IrPtBe2 (Fm-3m) / r²SCAN / theoretical density: 15.33 g/cm^3 / energy above the convex hull of competing phases: -14 meV atom⁻¹ / energy of cohesion: 5.84 eV atom⁻¹ / total DOS at the Fermi energy: 0.18 per eV per atom
TlCr5Te8 (C2/m) / r²SCAN+rVV10 / theoretical density: 6.65 g/cm^3 / energy above the convex hull of competing phases: 8 meV atom⁻¹ / energy of cohesion: 3.38 eV atom⁻¹ / total DOS at the Fermi energy: 0.29 per eV per atom
orthorhombic NbAgLi2O4 (Pmn2_1, no. 31) / r²SCAN / theoretical density: 4.51 g/cm^3 / energy above the convex hull of competing phases: 63 meV atom⁻¹ / energy of cohesion: 5.13 eV atom⁻¹
rhombohedral TaAgO3 (R-3c, no. 167) / r²SCAN+rVV10 / theoretical density: 9.32 g/cm^3 / energy above the convex hull of competing phases: -7 meV atom⁻¹ / energy of cohesion: 6.28 eV atom⁻¹; vs lab value: TaAgO3 (perovskite type): density 9.244 g/cm³ (X-ray cell volume)